Calculated properties

Calculations on a neutral Al vacancy in Y3NiCu2Al3 (P31m, trigonal) (27-atom cell) with PBEsol+DMFT yield a largest lasting moment of a d shell in the paramagnet of 0.055 μB and a largest instantaneous moment of a d shell of 0.990 μB.
Calculations on CoFe (Pm-3m, cubic) with PBEsol+DMFT yield a largest lasting moment of a d shell in the paramagnet of 2.308 μB and a largest instantaneous moment of a d shell of 2.614 μB.
With PBEsol+DMFT, we obtain for a neutral Br vacancy (site 1 of 3) in NbTeBr3 (P2/c, monoclinic) (40-atom cell) a largest lasting moment of a d shell in the paramagnet of 0.850 μB and a largest instantaneous moment of a d shell of 1.747 μB.
With PBEsol+DMFT, we obtain for Sc2Ru3Co (R-3m, rhombohedral) (+2% uniaxial strain along [0001]) a largest lasting moment of a d shell in the paramagnet of 0.330 μB, a largest instantaneous moment of a d shell of 1.530 μB and a mass enhancement of the quasiparticles of 1.316.
Calculations on a Co dopant on an Ag site in Ag2MnSnS4 (I-42m, tetragonal) (1 in 8) with PBEsol+DMFT yield a largest lasting moment of a d shell in the paramagnet of 4.759 μB and a largest instantaneous moment of a d shell of 4.785 μB.
With PBEsol+DMFT, we obtain for CoNi4 (I4/m, tetragonal) a largest lasting moment of a d shell in the paramagnet of 1.255 μB, a largest instantaneous moment of a d shell of 1.742 μB and a mass enhancement of the quasiparticles of 2.586.
With PBEsol+DMFT, we obtain for WTi (Fd-3m, cubic) a largest lasting moment of a d shell in the paramagnet of 0.260 μB, a largest instantaneous moment of a d shell of 1.634 μB and a mass enhancement of the quasiparticles of 1.164.
Calculations on FeCoGa (P3m1, trigonal) (on the lattice of FeCoAl) with PBEsol+DMFT yield a largest lasting moment of a d shell in the paramagnet of 2.381 μB and a largest instantaneous moment of a d shell of 2.639 μB.
With PBEsol+DMFT, we obtain for CaCoMnGe2 (I-4m2, tetragonal) (+0.5% biaxial strain in the (001) plane) a largest lasting moment of a d shell in the paramagnet of 2.274 μB and a largest instantaneous moment of a d shell of 2.803 μB.
Calculations on Ca2Ni3Ga (R-3m, rhombohedral) with PBEsol+DMFT yield a largest lasting moment of a d shell in the paramagnet of 0.050 μB, a largest instantaneous moment of a d shell of 0.943 μB and a mass enhancement of the quasiparticles of 1.240.
Calculations on Ba2TiMnSe6 (P-3m1, trigonal) (+2.25% biaxial strain in the (0001) plane) with PBEsol+DMFT (remark: not the ground state) yield a largest lasting moment of a d shell in the paramagnet of 3.141 μB and a largest instantaneous moment of a d shell of 3.380 μB.
With PBEsol+DMFT, we obtain for ZnRhTe (F-43m) a largest lasting moment of a d shell in the paramagnet of 0.049 μB, a largest instantaneous moment of a d shell of 1.058 μB and a mass enhancement of the quasiparticles of 1.071.
Calculations on Hf4CrN4 (I4/m) with PBEsol+DMFT yield a largest lasting moment of a d shell in the paramagnet of 0.868 μB, a largest instantaneous moment of a d shell of 2.165 μB and a mass enhancement of the quasiparticles of 1.769.
With PBEsol+DMFT, we obtain for the (100) surface of MgMnSi (P4/nmm) (9.5 Å film) a largest lasting moment of a d shell in the paramagnet of 2.823 μB and a largest instantaneous moment of a d shell of 3.115 μB.
With PBEsol+DMFT, we obtain for LiRuO3 (R-3c) a largest lasting moment of a d shell in the paramagnet of 0.787 μB, a largest instantaneous moment of a d shell of 1.847 μB and a mass enhancement of the quasiparticles of 1.789.
Calculations on the (110) surface plane of MgScIrNi (F-43m, cubic) (4.4 Å film) with PBEsol+DMFT yield a largest lasting moment of a d shell in the paramagnet of 0.095 μB, a largest instantaneous moment of a d shell of 0.953 μB and a mass enhancement of the quasiparticles of 1.178.
Calculations on CoAgAl (P3m1) with PBEsol+DMFT yield a largest lasting moment of a d shell in the paramagnet of 1.360 μB, a largest instantaneous moment of a d shell of 1.792 μB and a mass enhancement of the quasiparticles of 3.201.
Calculations on hexagonal Ni3In with PBEsol+DMFT yield a largest lasting moment of a d shell in the paramagnet of 0.181 μB, a largest instantaneous moment of a d shell of 1.003 μB and a mass enhancement of the quasiparticles of 1.868.
Calculations on MnFe2PtCo2 (Cmmm, orthorhombic) with PBEsol+DMFT (remark: doubtful: the cells may differ in a second way, such as a distortion that only some of them made, so their differences needn't come from the stated change) yield a largest lasting moment of a d shell in the paramagnet of 3.536 μB and a largest instantaneous moment of a d shell of 3.698 μB.
Calculations on Co3Sn2Sb (P4/mmm) with PBEsol+DMFT yield a largest lasting moment of a d shell in the paramagnet of 0.414 μB, a largest instantaneous moment of a d shell of 1.395 μB and a mass enhancement of the quasiparticles of 1.661.
Calculations on the (101) surface plane of CoPd4Al5 (P4/mmm, tetragonal) (5.8 Å film) with PBEsol+DMFT yield a largest lasting moment of a d shell in the paramagnet of 0.263 μB, a largest instantaneous moment of a d shell of 1.359 μB and a mass enhancement of the quasiparticles of 1.145.
Calculations on Ru3Rh2Co2 (R-3m) with PBEsol+DMFT yield a largest lasting moment of a d shell in the paramagnet of 0.684 μB, a largest instantaneous moment of a d shell of 1.641 μB and a mass enhancement of the quasiparticles of 1.607.
Calculations on FeB-type manganese monoboride (+0.75% biaxial strain in the (010) plane) with PBEsol+DMFT yield a largest lasting moment of a d shell in the paramagnet of 1.279 μB, a largest instantaneous moment of a d shell of 2.262 μB and a mass enhancement of the quasiparticles of 2.991.
With PBEsol+DMFT, we obtain for Ni2C (Pnnm) a largest lasting moment of a d shell in the paramagnet of 0.034 μB, a largest instantaneous moment of a d shell of 1.081 μB and a mass enhancement of the quasiparticles of 1.199.